{"compound": "Zr6MoW3", "space_group": "Amm2", "method": "PET-MAD-S 1.6 (machine-learned potential)", "volume of the conventional unit cell [Å³]": 397.9, "number of formula units Z": 2}
{"compound": "NaPb6S7", "space_group": "R-3", "method": "DFT (r2SCAN)", "unit-cell volume (hexagonal axes, Z = 3) [Å³]": 1078}